DD-RSH-CAM run on defect spinel Zn2Ti3O8, lithium atom occupying a zinc lattice site (Li_Zn) finished: acceptor ionization energy (-1/0) = 1.81 eV, (-1/0) charge transition level below the CBM = 4.00 eV
r2SCAN shifted to the HSE06 gap + spin-orbit coupling run on Ba(OH)I (Pnma) finished: direct absorption edge (α = 1 μm⁻¹) = 5.10 eV, calculated onset–gap separation (E_onset − E_gap) = 0.11 eV, direct absorption edge (α = 10 μm⁻¹) = 5.51 eV, 589 nm absorption coefficient due to k-conserving transitions = 0.00 per μm, ideal PCE at 0.5 μm absorber thickness (direct transitions only) = 0.0 %
r2SCAN run on Pd7As (Fm-3m) finished: Im ε_inter at ħω = 3 eV = 12, Im ε_inter at ħω = 5 eV = 5.2
r2SCAN run on LaCe2YP4 (P2/m) finished: magnetization M = 0.21 Bohr magnetons per atom
HSE06 + spin-orbit coupling run on Pt3Bi2Se2 (I213), electrons finished: (S²σ/τ)_max at T = 300 K = 0.69 ×10¹⁰ W/(m K² s), (S²σ/τ)_max at T = 600 K = 1.6 ×10¹⁰ W/(m K² s), (S²σ/τ)_max at T = 900 K = 1.9 ×10¹⁰ W/(m K² s)
r2SCAN run on filled skutterudite SrRu4As12 finished: electric field gradient V_zz at Sr = 0.00 ×10²¹ V/m², electric field gradient V_zz at Ru = 6.99 ×10²¹ V/m², η_Q(Ru) = 0.00, Ru quadrupolar coupling constant C_Q (absolute value) = 77.7 MHz, Ru NQR frequency ν_NQR (highest line) = 23.3 MHz, electric field gradient V_zz at As = -13.3 ×10²¹ V/m²
r2SCAN run on Sr6Nb2O11 (P1) finished: elastic modulus c44 = 50.9 GPa, elastic modulus c55 = 46.0 GPa, elastic modulus c66 = 44.5 GPa, elastic modulus c14 = -1.3 GPa, elastic modulus c15 = 1.7 GPa, elastic modulus c16 = 4.2 GPa
rigid-ion Morse (force field) run on ordered Mg0.4Zn0.6O (I-4m2), (001) biaxial strain, ε_∥ = -3%, ε_⊥ = 0 finished: energy relative to the unstrained structure = 20.66 meV per atom, mean in-plane normal stress in the tension-positive convention = -10.02 GPa
r2SCAN run on BaPt2In2 (I4/mmm) finished: electric field gradient V_zz at Ba = -9.00 ×10²¹ V/m², η_Q(Ba) = 0.00, Ba quadrupolar coupling constant C_Q (absolute value) = 51.4 MHz, Ba NQR frequency ν_NQR (highest line) = 25.7 MHz, electric field gradient V_zz at In = 3.20 ×10²¹ V/m², η_Q(In) = 0.00
RS-DDH run on KAuF6 (R-3), on the lattice of RbAuF6 finished: calculated E_gap = 6.82 eV
r2SCAN run on Sc9ZrAl2 (P4/mmm) finished: highest spin moment in any atom-centred sphere = 0.51 Bohr magnetons
r2SCAN+rVV10 run on C8H15B9O2Ru (P21) finished: splitting of the top two valence bands = 0.00 eV
r2SCAN run on lacunar spinel GaNb4S8, dilute Mn solute (remark: it replaces Nb) finished: solute magnetic moment = 4.2 Bohr magnetons
r2SCAN run on CoTi3S6 (R-3) finished: shear modulus G = 55 GPa, Young's modulus (Y) = 130 GPa
r2SCAN + spin-orbit coupling run on Ca4ZnO5 (I4), electrons finished: Seebeck coefficient (1e+18 cm⁻³ doping, 900 K) = -533 μV K⁻¹, Seebeck coefficient (1e+19 cm⁻³ doping, 900 K) = -337 μV K⁻¹, Seebeck coefficient (1e+20 cm⁻³ doping, 900 K) = -156 μV K⁻¹
r2SCAN run on Sc4Ru2CuZn (R-3m) finished: CIELAB lightness L* = 75, CIELAB red-green coordinate a* = -5, CIE b* = 3, C*_ab = 5
rev-vdW-DF2 run on Sc3Te2Se (P-3m1), ε_[0001] = -4.5%, uniaxial finished: calculated E_gap = 0.00 eV
r2SCAN run on Sc3ZrO (P4/mmm) finished: electric field gradient V_zz at Zr = -0.44 ×10²¹ V/m², η_Q(Zr) = 0.00, Zr quadrupolar coupling constant C_Q (absolute value) = 1.88 MHz, Zr NQR frequency ν_NQR (highest line) = 0.565 MHz, electric field gradient V_zz at O = -1.40 ×10²¹ V/m², η_Q(O) = 0.00
r2SCAN+U run on Rb2UBr4F2 (C2/m) finished: magnetization M = 0.22 Bohr magnetons per atom
r2SCAN run on Ca2NiRh4B4 (Fmmm) finished: bulk modulus = 163 GPa
r2SCAN+rVV10 with HSE06 band edges run on P63mc AlN(10-10) on Fm-3m PbS(100) finished: ΔE_v (AlN relative to PbS) = -1.82 eV, ΔE_c (AlN relative to PbS) = 3.38 eV
BEEF-vdW run on Al2TaC3 (P-3m1), +2% biaxial strain in the (10-10) plane (remark: without LO-TO splitting) finished: highest-frequency Γ mode without LO–TO splitting = 647 1/cm
r2SCAN run on NaLaRhH5 (P4/nmm) finished: electric field gradient V_zz at Na = 0.37 ×10²¹ V/m², η_Q(Na) = 0.00, Na quadrupolar coupling constant C_Q (absolute value) = 0.941 MHz, Na NQR frequency ν_NQR (highest line) = 0.470 MHz, electric field gradient V_zz at La = -3.48 ×10²¹ V/m², η_Q(La) = 0.00
r2SCAN+U run on ZnMnO2 (I-42d) finished: avg. on-site spring constant k of Zn = 170 N/m, avg. on-site spring constant k of Mn = 163 N/m, avg. on-site spring constant k of O = 187 N/m